Calculated properties

cubic BaNbO₃ | r2SCAN | Poisson's ratio (Hill average): 0.272 | longitudinal speed of sound in a polycrystal: 6.888 km/s | transverse speed of sound in a polycrystal: 3.853 km/s | elastic Debye temperature: 532.8 K
tetragonal ScMnGe (No. 129) | r2SCAN | Poisson's ratio (Hill average): 0.203 | longitudinal speed of sound in a polycrystal: 5.852 km/s | transverse speed of sound in a polycrystal: 3.573 km/s | elastic Debye temperature: 449.4 K